[r²SCAN + SOC] AgScHfS4 (Imma), holes (remark: The undoped crystal's own electrons and holes change the coefficient by 10 μV/K or more up to 10¹⁸ per cm³ at 900 K, and the second set's often at heavier doping and lower temperature too. Those values hang on the gap, and on giving electrons and holes the same relaxation time. r2SCAN usually makes a gap too narrow. HSE06 gives these bands a gap of 1.55 eV): 300 K Seebeck coefficient when doped to 1e+18 carriers per cubic centimeter = 466 uV/K, 300 K Seebeck coefficient when doped to 1e+19 carriers per cubic centimeter = 277 uV/K, 300 K Seebeck coefficient when doped to 1e+20 carriers per cubic centimeter = 139 uV/K, 300 K Seebeck coefficient when doped to 1e+21 carriers per cubic centimeter = 55 uV/K
[HSE] Sc2W3O12 (Pbcn), holes (remark: The holes are so heavy that they may hop rather than move in bands, which the calculation assumes): 300 K Seebeck coefficient when doped to 1e+18 carriers per cubic centimeter = 706 uV/K, 300 K Seebeck coefficient when doped to 1e+19 carriers per cubic centimeter = 508 uV/K, 300 K Seebeck coefficient when doped to 1e+20 carriers per cubic centimeter = 312 uV/K, 300 K Seebeck coefficient when doped to 1e+21 carriers per cubic centimeter = 128 uV/K
[HSE06 + SOC] BaAg2SiTe3Se (P1), electron carriers: 300 K Seebeck coefficient when doped to 1e+18 carriers per cubic centimeter = -373 uV/K, 300 K Seebeck coefficient when doped to 1e+19 carriers per cubic centimeter = -184 uV/K, 300 K Seebeck coefficient when doped to 1e+20 carriers per cubic centimeter = -54 uV/K
[r²SCAN + SOC] CaBiO3 (P2_1/c), holes (remark: The undoped crystal's own electrons and holes change the coefficient by 10 μV/K or more up to 10¹⁹ per cm³ at 900 K, and the second set's often at heavier doping and lower temperature too. Those values hang on the gap, and on giving electrons and holes the same relaxation time. r2SCAN usually makes a gap too narrow. HSE06 gives these bands a gap of 1.44 eV): 300 K Seebeck coefficient when doped to 1e+18 carriers per cubic centimeter = 636 uV/K, 300 K Seebeck coefficient when doped to 1e+19 carriers per cubic centimeter = 438 uV/K, 300 K Seebeck coefficient when doped to 1e+20 carriers per cubic centimeter = 240 uV/K, 300 K Seebeck coefficient when doped to 1e+21 carriers per cubic centimeter = 62 uV/K
[HSE06 + SOC] rhombohedral scandium trifluoride (R-3c), electron carriers: 300 K Seebeck coefficient when doped to 1e+18 carriers per cubic centimeter = -753 uV/K, 300 K Seebeck coefficient when doped to 1e+19 carriers per cubic centimeter = -555 uV/K, 300 K Seebeck coefficient when doped to 1e+20 carriers per cubic centimeter = -357 uV/K, 300 K Seebeck coefficient when doped to 1e+21 carriers per cubic centimeter = -165 uV/K
[HSE06 + SOC] Ca3Te2S (P-3m1), holes: 300 K Seebeck coefficient when doped to 1e+18 carriers per cubic centimeter = 382 uV/K, 300 K Seebeck coefficient when doped to 1e+19 carriers per cubic centimeter = 196 uV/K, 300 K Seebeck coefficient when doped to 1e+20 carriers per cubic centimeter = 67 uV/K
[r²SCAN + SOC] antiperovskite Sm3TlC, holes (remark: The undoped crystal's own electrons and holes change the coefficient by 10 μV/K or more up to 10²⁰ per cm³ at 300 K, up to 10²¹ at 600 K and up to 10²¹ at 900 K, and the second set's often at heavier doping and lower temperature too. Those values hang on the overlap, and on giving electrons and holes the same relaxation time. r2SCAN can close a real gap. In the DFT code and without spin-orbit coupling, HSE06 gives these bands no gap): 300 K Seebeck coefficient when doped to 1e+18 carriers per cubic centimeter = 19 uV/K, 300 K Seebeck coefficient when doped to 1e+19 carriers per cubic centimeter = 20 uV/K, 300 K Seebeck coefficient when doped to 1e+20 carriers per cubic centimeter = 32 uV/K, 300 K Seebeck coefficient when doped to 1e+21 carriers per cubic centimeter = 50 uV/K
[HSE06 + SOC] cubic sodium tetrathioantimonate, electron carriers: 300 K Seebeck coefficient when doped to 1e+18 carriers per cubic centimeter = -463 uV/K, 300 K Seebeck coefficient when doped to 1e+19 carriers per cubic centimeter = -275 uV/K, 300 K Seebeck coefficient when doped to 1e+20 carriers per cubic centimeter = -122 uV/K, 300 K Seebeck coefficient when doped to 1e+21 carriers per cubic centimeter = -64 uV/K